Simulation summary

Q: What does r2SCAN give for CaGe₃ [I4/mmm, #139]?
A: The mean on site force constant (Ca) is 61 N/m and the mean on site force constant (Ge) is 73 N/m.

Q: What does r2SCAN give for CaGeIrO₆ [P-31c, #163]?
A: The rms displacement along one axis at 0 K (Ca) is 0.048 Å, the rms displacement along one axis at 0 K (Ge) is 0.035 Å, the rms displacement along one axis at 0 K (Ir) is 0.027 Å and the rms displacement along one axis at 0 K (O) is 0.054 Å.

Task: estimate the r2SCAN+rVV10 result for Pm-3m FeNi3(110) on Pm-3m BaSnO3(110) (remark: this method failed a lab check: work of separation).
Answer: work of separation 2.13 J/m²

Q: What does r2SCAN+rVV10 give for K₃Na₃PbCl₈ [R-3m, #166]?
A: The band centre from the valence band top (filled shells, Cl 3p) is -1.73 eV.

Q: What does r2SCAN+rVV10 give for NaYGeCl₆ [P-31c, #163]?
A: The quadrupole coupling size (Cl) is 13.0 MHz and the highest NQR line (Cl) is 7.03 MHz.

Q: What does HSE03 give for WRh7 [Fm-3m]?
A: The density of states within about 0.4 eV of the Fermi level is 0.747 states/eV per atom.

Task: estimate the HSE06+SOC result for electron transport in BaZr₂F₁₀ [C2/c, #15].
Answer: Seebeck coefficient at 300 K (doping 1e+18 per cm³) -676 μV/K, Seebeck coefficient at 300 K (doping 1e+19 per cm³) -478 μV/K, Seebeck coefficient at 300 K (doping 1e+20 per cm³) -280 μV/K and Seebeck coefficient at 300 K (doping 1e+21 per cm³) -89 μV/K

Q: What does r2SCAN give for Na₄ScPu₃S₈ [R-3m, #166]?
A: The sizes of spin moments (with spin-orbit coupling, Pu) is 4.54 μB and the net spin moment (with spin-orbit coupling) is 14.55 μB per formula unit.

Q: What does r2SCAN give for LaNi4Zn [F-43m]?
A: The field gradient Vzz (La) is 0.00 ×10²¹ V/m², the field gradient Vzz (Ni) is -2.37 ×10²¹ V/m², the field gradient's asymmetry (Ni) is 0.00, the quadrupole coupling size (Ni) is 9.27 MHz, the highest NQR line (Ni) is 4.64 MHz and the field gradient Vzz (Zn) is 0.00 ×10²¹ V/m².

Task: estimate the r2SCAN result for a (130)-oriented surface of Pd₂Sb [Cmc2₁, #36] (top layer Pd, then Sb, Sb, Pd and Pd).
Answer: surface energy 0.9 J/m²

Q: What does r2SCAN give for KVSe₂ [R-3m, #166]?
A: The hole mass (in the ab plane) is 1.8 m_e and the hole mass (along c) is 4.6 m_e.

Q: What does r2SCAN give for a B_Hf center in melt-quenched amorphous LaHfO (atomic ratio La:Hf:O = 18.2:18.2:63.6) (mean of the individual site values) (remark: the same calculation in HSE06 failed its lab check; a learned potential made the glass)?
A: The transition level above valence band (0/-1) is 0.27 eV.

Q: What does r2SCAN+rVV10 give for ordered In₀.₈₇₅Ga₀.₁₂₅P [F-43m, #216]?
A: The volume is 25 Å³ per atom.

Task: estimate the r2SCAN result for SrBi(BF₄)F₆ [P2₁/c, #14].
Answer: shear modulus 14.0 GPa, Young's modulus 35.7 GPa, Poisson ratio 0.27, density 4.24 g/cm³, hydrostatic bulk modulus 25.5 GPa and universal anisotropy index 0.73

Task: estimate the r2SCAN result for ScCo₂RhB [P4/mmm, #123].
Answer: nearest neighbours (Co–B) 1.95 Å, nearest neighbours (Rh–B) 2.03 Å and nearest neighbours (Sc–Rh) 2.75 Å

Task: estimate the optB88-vdW result for Ru3Rh4Co7 [P3m1].
Answer: density of states within about 0.4 eV of the Fermi level 1.191 states/eV per atom, spin polarisation near the Fermi level -11.24 % and largest spin moment on one atom 1.646 μB

Q: What does r2SCAN give for Tl₂Cr₂TeS₆ [C2/m, #12]?
A: The electron mass (at 3° from [10−1]) is 0.43 m_e, the electron mass (at 15° from [101]) is 0.76 m_e and the electron mass (along b) is 0.93 m_e.

Task: estimate the r2SCAN result for TaMo₆ [C2/m, #12].
Answer: states at the Fermi level 0.47 per eV per atom

Q: What does r2SCAN give for Rb3Ca2BiO6 [C2/m]?
A: The shear modulus is 41.7 GPa, the Young's modulus is 105 GPa, the Poisson ratio is 0.26, the density is 5.26 g/cm³, the hydrostatic bulk modulus is 73.7 GPa and the universal anisotropy index is 0.47.

Q: What does r2SCAN give for Na4PbSi2S6 [C2]?
A: The computed least direct gap with spin-orbit coupling is 2.54 eV.

Task: estimate the HISS result for the (100) surface of FeBi2F8 [C2/m] (9.3 Å film).
Answer: surface electron affinity 2.5 eV

Q: What does r2SCAN+rVV10 shifted to the HSE06 gap give for Ag₂Sn₃Se₄ [C2/m, #12]?
A: The refractive index at 589 nm (along b) is 4.67, the refractive index at 589 nm (at 22° from a) is 4.34 and the refractive index at 589 nm (at 59° from c) is 4.75.

Q: What does r2SCAN give for MgAuIn [P-62m, #189]?
A: The states at Fermi level with spin-orbit coupling is 0.29 per eV per atom.

Task: estimate the r2SCAN result for Nb₂Pt [P4₂/mnm, #136].
Answer: states at Fermi level with spin-orbit coupling 0.90 per eV per atom and cohesive energy with spin-orbit coupling 6.49 eV/atom